Calculated properties

LiSiBO4 (No. 82) | DFT (r2SCAN) | net moment per formula unit: 0.00 μB
Pd2EuSi2 (No. 129) | DFT (r2SCAN) (remark: another spin order may be lower) | net moment per formula unit: 6.90 μB
CaCu5-type lanthanum pentanickel (No. 191) | B3LYP | net moment per formula unit: 1.60 μB
Sc4AsTe4 (No. 87) | DFT (r2SCAN) | net moment per formula unit: 0.00 μB
Ag3As2O8 (No. 14) | DFT (r2SCAN) | net moment per formula unit: 1.00 μB
Pb2HgPdBa (No. 129) | DFT (r2SCAN) | net moment per formula unit: 0.00 μB
Zn3RhSr3 (No. 12) | DFT (r2SCAN) | net moment per formula unit: 0.00 μB
In2BiS4 (No. 126) | r2SCAN+rVV10 | net moment per formula unit: 0.00 μB
PbBeSiO4 (P1) | DFT (PBE) | net moment per formula unit: 0.00 μB
CsAgSn3 (I4mm) | DFT (r2SCAN) | net moment per formula unit: 0.00 μB
AuZn (P31m) | DFT (r2SCAN) | net moment per formula unit: 0.00 μB
In2Y3KSe6 (No. 12) | DFT (r2SCAN) | net moment per formula unit: 0.00 μB